DFT results

We ran LDA (VWN) on WAl$_5$ [R32] (under uniaxial strain of +3.6% in the [1$\bar{1}$00] direction) and found that its density of states within about 0.2 eV of the Fermi level is 0.254 states/eV per atom.
We ran DFT-r2SCAN on Li$_3$BP$_2$O$_8$ [P$\bar{1}$] and found that its electron Frohlich coupling is 2.61, its electron polaron binding is 227 meV, its electron polaron mass is 1.0 m_e, its hole Frohlich coupling is 9.78 and its mean longitudinal polar phonon is 84 meV.
When BaPo(BO$_3$)$_2$ [R$\bar{3}$] is calculated with DFT-r2SCAN, the energy above hull is 20 meV/atom, the cohesive energy is 5.70 eV/atom, the density is 5.38 g/cm³ and the formation energy with spin-orbit coupling is -2.263 eV/atom.
We ran DFT-r2SCAN on Mg3ZnO4 [P3m1] (+2% uniaxial strain along [0001]) and found that its energy relative to the unstrained cell is 2.544 meV/atom and its uniaxial stress, positive in tension is 3.667 GPa.
When As$_4$Se$_5$ [P2$_1$/m] is calculated with MACE-MPA-0+D3(BJ) (machine-learned potential), the bulk modulus is 17 GPa.
When GeSF$_2$ [Pnna] is calculated with r2SCAN+rVV10, the electrons per atom (filled shells, Ge 4s) is 0.9, the band centre from the valence band top (filled shells, Ge 4s) is -8.80 eV, the electrons per atom (filled shells, Ge 4p) is 1.1, the band centre from the valence band top (filled shells, Ge 4p) is -4.45 eV, the electrons per atom (filled shells, S 3p) is 4.4 and the band centre from the valence band top (filled shells, S 3p) is -1.93 eV.
We ran HSE06+D3 on C$_4$H$_4$O$_2$ [P2$_1$] (pressure: 1.5 GPa) and found that its calculated smallest direct gap is 4.899 eV.
When ScOs$_2$ [Fd$\bar{3}$m] is calculated with r2SCAN+rVV10, the elongation of the equilibrium shape is 1, the flatness of the equilibrium shape is 1, the mean surface energy of the equilibrium shape is 2.914 J/m², the formation energy of a 5 nm particle is 0.047 eV per atom and the sphericity of the equilibrium shape is 0.98.
When the (010) surface of CaPdIn4 [Cmcm] (ending in 2 In over In) is calculated with DFT-r2SCAN, the work function is 4.1 eV.
When BaAl4 [Imma] is calculated with DFT-r2SCAN, the shear modulus is 31 GPa and the Young's modulus is 76 GPa.
When BaRh2GaGe [I4mm] is calculated with DFT-r2SCAN, the plasma frequency is 3.75 eV, the rms Fermi velocity is 5.71 ×10⁵ m/s, the resistivity times mean free path is 20.8 ×10⁻¹⁶ Ω m², the lowest plasma frequency is 3.11 eV, the highest plasma frequency is 4.78 eV and the resistivity times mean free path along best axis is 13.1 ×10⁻¹⁶ Ω m².
When a (11$\bar{2}$0)-oriented Ge$_4$S$_2$SeTe surface [R3m] (thickness t = 7.8 Å) is calculated with DFT-HSE06, the surface ionization energy is 5.3 eV.
When ordered CaSe$_{0.5}$S$_{0.5}$ [R$\bar{3}$m] (temperature: 600 K) is calculated with DFT-r2SCAN, the lattice thermal conductivity (a) is 4.6 W/(m K), the lattice thermal conductivity (b) is 4.6 W/(m K) and the lattice thermal conductivity (c) is 4.5 W/(m K).
When Sc$_4$NiIr$_2$ [R$\bar{3}$m] is calculated with DFT-r2SCAN, the unscreened plasma energy of free electrons is 4.11 eV, the lowest plasmon is 11.83 eV, the plasmonic quality −ε1/ε2 at 633 nm is 0.24, the sunlight absorbed by an opaque piece is 47 %, the daylight through a 10 nm film is 35 % and the width of hyperbolic range is 0.00 eV.
When Th₂OsI₂ [R3̄m] is calculated with r2SCAN+rVV10, the unscreened plasma energy of free electrons is 1.78 eV, the least unscreened plasma energy over polarisations is 0.20 eV, the lowest plasmon is 15.28 eV, the sunlight absorbed by an opaque piece is 63 %, the daylight through a 10 nm film is 43 % and the width of hyperbolic range is 0.13 eV.
When BaAuGa [P2$_1$3] is calculated with r2SCAN with spin–orbit coupling (remark: The undoped crystal's own electrons and holes change the coefficient by 10 μV/K or more up to 10²¹ per cm³ at 300 K, up to 10²¹ at 600 K and up to 10²¹ at 900 K, and the second set's often at heavier doping and lower temperature too. Those values hang on the overlap, and on giving electrons and holes the same relaxation time. r2SCAN can close a real gap. HSE06 gives these bands no gap), the undoped Seebeck coefficient (300 K) is 13 μV/K, the undoped Seebeck coefficient (600 K) is 24 μV/K and the undoped Seebeck coefficient (900 K) is 32 μV/K.
When VO(AsO4) [Cc] is calculated with DFT-r2SCAN, the calculated band gap is 3.0 eV.
When LiLaGe [P-62m] is calculated with DFT-r2SCAN, the colour CIELAB (L*) is 77, the colour CIELAB (a*) is 0.00, the colour CIELAB (b*) is -1 and the colour CIELAB (C*) is 1.
We ran DFT-r2SCAN on MoAl$_5$ [P321] and found that its interband ε2 (3 eV) is 26 and its interband ε2 (5 eV) is 14.
We ran DFT-r2SCAN on Zr$_2$FeIr [Fm$\bar{3}$m] and found that its shear modulus is 61.3 GPa, its Young's modulus is 164 GPa, its Poisson ratio is 0.34, its density is 10.4 g/cm³, its hydrostatic bulk modulus is 168 GPa and its universal anisotropy index is 0.09.
When the Mössbauer hyperfine parameters of 99Ru in Nb$_2$RuIr [P4/mmm] is calculated with DFT-r2SCAN, the isomer shift against Ru metal (Ru) is -0.02 mm/s, the quadrupole coupling (Ru) is 0.37 mm/s, the field gradient Vzz (Ru) is 4.80 ×10²¹ V/m² and the field gradient's asymmetry (Ru) is 0.00.
We ran r2SCAN+rVV10 on MgZnTe2 [I-42d] and found that its gap slope with pressure is 110 meV/GPa, its calculated gap slope with log volume is -4.94 eV, its calculated least direct gap slope with log volume is -4.94 eV and its hydrostatic bulk modulus is 44.8 GPa.
We ran DFT-r2SCAN on Nb$_2$MoIr$_3$Co$_6$ [Pmmm] ((001)-plane biaxial strain: +2.4%) (remark: doubtful) and found that its energy relative to the unstrained cell is 17.42 meV/atom and its mean in-plane stress, positive in tension is 8.311 GPa.
We ran PET-OMat-S (machine-learned potential) on Sc2YN3 [Cmcm] and found that its bulk modulus is 173 GPa.